Simulation summary

1. Hf4Ni3Al16 in P4/mmm: r2SCAN meta-GGA average volume of hafnium atoms by Bader partitioning 16.6 Å3, average volume of nickel atoms by Bader partitioning 26.4 Å3, average volume of aluminum atoms by Bader partitioning 13.9 Å3
2. Sc2CaO4 in Fd-3m: MACE-MPA-0+D3(BJ) (machine-learned potential) longitudinal wave velocity of the polycrystalline aggregate 7.394 km s⁻¹, S-wave velocity of the polycrystalline material 3.554 km s⁻¹, Debye temperature derived from elastic moduli 501.4 K
3. ordered SnS0.75Se1.25 in P3m1, I replacing Se (site 2 of 5), sublattice concentration 1/15: r2SCAN+D3(BJ) (remark: doubtful) ΔE_sub 0.27 eV
4. Sn2GaCoTe in P4/mmm: r2SCAN meta-GGA rigidity modulus 39.8 GPa, Young's modulus (Y) 101 GPa, Poisson's ratio (μ) 0.27, crystal density 7.13 g/cm³, bulk modulus (K) 75.1 GPa, universal elastic anisotropy (AU) 0.11